## rhombohedral krypton (Kr) [R-3m]
r2SCAN+D3(BJ) results
remark: doubtful: two programs disagree under rVV10
unit cell volume (hexagonal axes): 417.0 Å³
number of atoms in the cell: 9

## Rb2K2O(O2) [C2/m]
r2SCAN+rVV10 results
volume of the conventional unit cell: 304.8 Å³
number of formula units Z: 2

## K2ReCl3Br3 [R3m]
MACE-MPA-0 (machine-learned potential) results
unit cell volume (hexagonal axes, Z = 3): 854.0 Å³

## rhombohedral V3ReOs [R3m]
DFT-r2SCAN results
unit-cell volume (hexagonal axes, Z = 3): 203.1 Å³

## rock-salt hafnium carbide [Fm-3m]
DFT-PBEsol results
unit cell volume (8 atoms): 97.65 Å³
volume per atom: 12.21 Å³

## h-boron nitride
r2SCAN+D4 results
unit cell volume: 35.68 Å³
number of formula units Z: 2

## Zr4CuGa [I422]
DFT-PBEsol results
cell volume: 227.9 Å³
number of formula units Z: 2

## Dy2ZrS5 [Pnma]
DFT-r2SCAN results
unit-cell volume: 649.3 Å³
number of atoms in the cell: 32
volume per atom: 20.29 Å³

## Cu2Ga2SeSTe2 [C2]
r2SCAN+D3(BJ)-ATM results
unit cell volume (16 atoms): 372.9 Å³
volume per atom: 23.31 Å³

## tetragonal Mn3Ta2O8 [I41/a]
r2SCAN+D3 results
remark: D3 may have made this false
cell volume V: 1222 Å³
number of atoms in the cell: 104

## orthorhombic Ag3NpO4 [Fmmm]
DFT-PBEsol results
unit cell volume: 908.7 Å³
number of formula units Z: 8

## LiBi4Cu3W8O32 [P-1]
DFT-HSE06 results
volume of the conventional unit cell: 642.2 Å³
number of formula units Z: 1

## monoclinic BaBeSnO4 [Cm]
DFT-r2SCAN results
conventional cell volume: 223.8 Å³
number of atoms in the cell: 14

## tetragonal CrAu5As [P4/mmm]
OFR2 results
remark: not the ground state
unit-cell volume (7 atoms): 126.6 Å³

## monoclinic PdBr3 [C2/c]
r2SCAN+rVV10 results
volume of the conventional unit cell (Z = 8): 833.0 Å³

## trigonal TiGe2O6 [P-31m]
SevenNet-l3i5 (machine-learned potential) results
unit cell volume: 89.14 Å³
number of formula units Z: 1

## PbNb2O6 [C2/m]
DFT-r2SCAN results
unit cell volume (18 atoms): 267.5 Å³

## monoclinic InGaAlVAs4 [Pm]
SevenNet-0 (machine-learned potential) results
volume of the conventional unit cell (8 atoms): 199.8 Å³

## InGa3P4 [R3m]
PET-OMAD-S (machine-learned potential) results
volume of the unit cell (hexagonal axes): 513.9 Å³
number of formula units Z: 3
volume per atom: 21.41 Å³

## tetragonal bismuth(III) oxide (Bi2O3) [P-421c]
DFT-PBEsol results
unit-cell volume: 335.1 Å³
number of formula units Z: 4

## trigonal MnSnN2 [P3m1]
DFT (LDA) results
unit cell volume: 53.51 Å³
number of atoms in the cell: 4

## tetragonal HfTaC2 [P4/mmm]
DFT-PBEsol results
cell volume (4 atoms): 46.29 Å³

## AcGaO3 [Pm-3m]
DFT-r2SCAN results
cell volume V: 61.35 Å³
number of formula units Z: 1

## monoclinic strontium yttrium tantalate (Sr2YTaO6) [P21/c]
PET-OMat-S (machine-learned potential) results
conventional cell volume: 287.9 Å³
number of atoms in the cell: 20

## orthorhombic SrZnAsI [Pmm2]
DFT-PBEsol results
unit cell volume: 148.5 Å³
number of formula units Z: 1

## anatase-type zirconium dioxide [I41/amd]
MACE-MPA-0 (machine-learned potential) results
cell volume V (12 atoms): 179.9 Å³

## Cd2SeTe [P-4m2]
DFT-PBEsol results
cell volume: 124.6 Å³
number of formula units Z: 1

## Rb2PdAs2 [Cmcm]
rev-vdW-DF2 results
unit cell volume: 612.6 Å³
number of formula units Z: 4

## tetragonal Sn4C3Ge [P-4m2]
DFT-PBEsol results
volume of the unit cell (Z = 1): 148.7 Å³

## rhombohedral Ga5AlN6 [R3]
MACE-MPA-0 (machine-learned potential) results
volume of the conventional unit cell (hexagonal axes): 414.7 Å³
number of atoms in the cell: 36

## Mg3Ni2Cu [Cmmm]
r2SCAN+rVV10 results
volume of the unit cell: 168.4 Å³
number of formula units Z: 2
volume per atom: 14.04 Å³

## orthorhombic Ba3Au4Sn4 [Immm]
DFT-PBEsol results
unit cell volume: 626.3 Å³
number of atoms in the cell: 22